Computed values

Crystal, Symmetry, Functional, Result
SrCaZn2O4, Pmn21, r²SCAN, unit cell volume 206.9 Å³; number of formula units Z 2
beta-silver telluride, #14, PBE0, unit cell volume 279.7 Å³; number of atoms in the cell 12
Pb3Hg3SeTe5, Cm, PBEsol, cell volume (24 atoms) 827.6 Å³
Mg1 Pb3 Se3 Te1, #160, r²SCAN, "volume of the unit cell (hexagonal axes, 24 atoms) 771.9 Å³"
Cd1 S1 Se2 Zn2, #119, PET-OMAD-S (machine-learned potential), volume of the unit cell (Z = 2) 276.2 Å³
lanthanum disilicide, #191, PBEsol, volume of the conventional unit cell (Z = 1) 62.85 Å³
C3 N3 V2 W4, #156, r2SCAN+rVV10, cell volume (Z = 1) 117.7 Å³; volume per atom 9.805 Å³
Na3Ge, P42/mnm, r²SCAN, unit-cell volume (Z = 4) 484.5 Å³
CuPt-ordered InGaSb2, R3m, PET-OMat-S (machine-learned potential), unit-cell volume (hexagonal axes) 399.9 Å³; number of formula units Z 3
CsTl2NbTe3Se, Cm, HSE06, unit-cell volume 634.8 Å³; number of formula units Z 2
IrCoCuAl, F-43m, r2SCAN+rVV10, cell volume (16 atoms) 199.7 Å³; volume per atom 12.48 Å³
Co1 Ga1 Sc1, #189, r²SCAN, conventional cell volume 141.7 Å³; number of formula units Z 3
Ca1 La1 P1 Te1, #160, HSE06+D3, unit cell volume (hexagonal axes) 340.1 Å³; number of formula units Z 3
Ir5 Pd1, #123, PET-OMat-S (machine-learned potential), cell volume 87.76 Å³; number of formula units Z 1
Bi1 O8 Se2 V1, #14, r2SCAN0, unit cell volume 1309 Å³; number of atoms in the cell 96; volume per atom 13.64 Å³
C₁₀H₁₆CoO₁₀, #2, r2SCAN+U+rVV10, volume of the conventional unit cell (Z = 1) 311.5 Å³
magnesite (magnesium carbonate), -, SevenNet-0 (machine-learned potential), "cell volume (hexagonal axes, 30 atoms) 289.4 Å³; volume per atom 9.646 Å³"
Hf1 N3 Nb1 Ta1, #107, PET-OMat-S (machine-learned potential), unit cell volume (Z = 2) 135.1 Å³
LiCdSb, F-43m, r2SCAN+rVV10, volume of the conventional unit cell 293.9 Å³; number of formula units Z 4
Fe1 In1 Nb1 Ru1, #216, LAK, unit cell volume 255.5 Å³; number of formula units Z 4
Be2 Ge1 P4 Sn1, #31, r²SCAN, volume of the conventional unit cell (16 atoms) 298.7 Å³; volume per atom 18.67 Å³
Hf1 In4 N8 Zr3, #107, PET-MAD-S 1.6 (machine-learned potential), unit cell volume 397.2 Å³; number of formula units Z 2
Ga3B2SbN3As3, P31m, PBEsol, unit cell volume 176.4 Å³; number of formula units Z 1
Fe1 Ga1 Ir1 Rh1, #216, r²SCAN, unit-cell volume 217.0 Å³; number of formula units Z 4; volume per atom 13.56 Å³
TiSnTaS6, P3m1, r2SCAN+D3(BJ), unit cell volume (Z = 1) 184.3 Å³; volume per atom 20.48 Å³
Al1 La3, #221, PET-MAD-S 1.6 (machine-learned potential), unit cell volume (Z = 1) 124.0 Å³
Co1 Cr6 Mo2 Nb2 Ni1, #10, HSE06, unit cell volume 153.5 Å³; number of formula units Z 1
Cu2 P2 Th1, #164, r²SCAN, unit cell volume (Z = 1) 90.30 Å³
Ag2 Ca1 Si2, #139, TM, cell volume V 185.6 Å³; number of formula units Z 2
orthorhombic mercuric oxide, -, r2SCAN+D4, unit cell volume 131.0 Å³; number of formula units Z 4; volume per atom 16.37 Å³
NaCoF3, Pnma, PBE, unit cell volume (20 atoms) 244.4 Å³
AuCu3-type LuPd₃, -, r2SCAN0, cell volume V (4 atoms) 66.00 Å³